We ran r²SCAN on Y2PbSnGe2 (Pmmn) and found that its unit cell volume is 298.1 Å³, its number of atoms in the cell is 12 and its volume per atom is 24.84 Å³. When ZrTi5Te4 (Cmmm) is calculated with r2SCAN+D3(BJ)-ATM, the volume of the unit cell is 449.5 Å³ and the number of formula units Z is 2. We ran DFT-LDA on AgSn (I41/amd) and found that its cell volume (Z = 4) is 163.5 Å³. We ran r2SCAN+rVV10 on Na4Li2SnO5 (I4mm) and found that its unit-cell volume (Z = 2) is 271.9 Å³ and its volume per atom is 11.33 Å³. When Sm5Ga2Bi (I4/mcm) is calculated with r²SCAN, the unit-cell volume (32 atoms) is 912.6 Å³. We ran GGA-PBE on CdP2 (P2_1/c) and found that its cell volume V (24 atoms) is 577.8 Å³. We ran B3PW91 on chalcopyrite MgSiAs2 and found that its volume of the unit cell (Z = 4) is 376.2 Å³ and its volume per atom is 23.51 Å³. When Ba2CaF6 (P-62m) is calculated with r²SCAN, the cell volume is 140.5 Å³ and the number of formula units Z is 1.